Calculated properties

Task: estimate the BEEF-vdW result for BiTe2 [C2/m].
Answer: volume of the unit cell 464.4 Å³ and number of formula units Z 4

Q: What does r²SCAN give for Na2O2Sr [P-3m1]?
A: The volume of the unit cell (Z = 1) is 74.95 Å³.

Task: estimate the r²SCAN result for BiMnO3 [C2/c].
Answer: volume of the unit cell 487.6 Å³, number of formula units Z 8 and volume per atom 12.19 Å³

Task: estimate the r²SCAN result for C2Hf3ScSe2 [P3m1].
Answer: volume of the unit cell (8 atoms) 127.3 Å³ and volume per atom 15.91 Å³

Q: What does GGA-PBEsol give for rhodium metal?
A: The volume of the unit cell (4 atoms) is 54.14 Å³.

Q: What does GGA-PBEsol give for IrPt4Rh3Sc4Zn4 [P-43m]?
A: The volume of the unit cell is 238.2 Å³ and the number of formula units Z is 1.

Q: What does GGA-PBEsol give for KRbAl2Si2 [P4mm]?
A: The volume of the unit cell (6 atoms) is 152.8 Å³.

Task: estimate the r²SCAN result for Cr3IrN [Pm-3m].
Answer: volume of the unit cell (5 atoms) 58.55 Å³

Task: estimate the r²SCAN result for stannic oxide [Pbca].
Answer: volume of the unit cell (Z = 8) 262.5 Å³

Task: estimate the MACE-MPA-0 (machine-learned potential) result for As2Ba2OPb2 [I4/mmm].
Answer: volume of the unit cell 416.4 Å³ and number of atoms in the cell 14

Q: What does r²SCAN give for NpSbTe [P4/nmm]?
A: The volume of the unit cell (6 atoms) is 176.6 Å³.

Task: estimate the r²SCAN result for AlLaO6SrTi [P4bm].
Answer: volume of the unit cell (Z = 2) 228.0 Å³

Q: What does GGA-PBEsol give for dipotassium tellurate [I4/mmm]?
A: The volume of the unit cell (14 atoms) is 209.7 Å³ and the volume per atom is 14.98 Å³.

Q: What does r²SCAN give for In3Ni2Sr2 [C2/m]?
A: The volume of the unit cell is 331.2 Å³ and the number of atoms in the cell is 14.

Task: estimate the HSE06 result for OScZr3 [Pm-3m].
Answer: volume of the unit cell 94.01 Å³ and number of formula units Z 1

Q: What does PET-OMat-S (machine-learned potential) give for CrN3NbTi [P3m1]?
A: The volume of the unit cell is 58.68 Å³ and the number of formula units Z is 1.

Q: What does PBEsol+D3(BJ) give for GaInP2 [P3m1]?
A: The volume of the unit cell (4 atoms) is 89.23 Å³ and the volume per atom is 22.31 Å³.

Task: estimate the r²SCAN result for PtScSi [P-6m2].
Answer: volume of the unit cell (6 atoms) 99.84 Å³

Q: What does r2SCAN+rVV10 give for Rb3Na(O2)4 [I-42m]?
A: The volume of the unit cell is 433.7 Å³ and the number of atoms in the cell is 24.

Q: What does r²SCAN give for HfN4YZr2 [R3m]?
A: The volume of the unit cell (hexagonal axes) is 299.0 Å³ and the number of atoms in the cell is 24.

Q: What does r²SCAN give for Al2GdLaO6 [R32]?
A: The volume of the unit cell (hexagonal axes) is 318.9 Å³ and the number of atoms in the cell is 30.

Task: estimate the GGA-PBEsol result for cadmium tetraphosphide [P21/c].
Answer: volume of the unit cell (10 atoms) 200.7 Å³ and volume per atom 20.07 Å³

Task: estimate the GGA-PBE result for In6Pt2Te [I4/mmm].
Answer: volume of the unit cell 473.4 Å³ and number of formula units Z 2

Task: estimate the HSE06 result for Ag2CaS4Si [I222].
Answer: volume of the unit cell (16 atoms) 344.2 Å³

Task: estimate the GGA-PBEsol result for orthorhombic SnTi3.
Answer: volume of the unit cell 276.8 Å³ and number of atoms in the cell 16

Task: estimate the r2SCAN+SOC result for tetraindium triselenide [R-3m].
Answer: volume of the unit cell (hexagonal axes) 551.1 Å³, number of atoms in the cell 21 and volume per atom 26.24 Å³

Task: estimate the MACE-MPA-0 (machine-learned potential) result for VMnN [I-4m2].
Answer: volume of the unit cell (12 atoms) 118.6 Å³

Task: estimate the r²SCAN result for GaHf2Sb3 [P-4m2].
Answer: volume of the unit cell 132.7 Å³ and number of atoms in the cell 6

Q: What does r2SCAN+rVV10 give for Mg2WSe5 [Pca21]?
A: The volume of the unit cell (32 atoms) is 754.9 Å³ and the volume per atom is 23.59 Å³.

Q: What does MACE-MPA-0+D3(BJ) (machine-learned potential) give for SnSiO4 [Pmmm]?
A: The volume of the unit cell is 123.2 Å³ and the number of atoms in the cell is 12.

Q: What does r²SCAN give for Fe4MoRu [F-43m]?
A: The volume of the unit cell (24 atoms) is 302.6 Å³.

Task: estimate the AM05 result for sodium [Im-3m].
Answer: volume of the unit cell (2 atoms) 74.74 Å³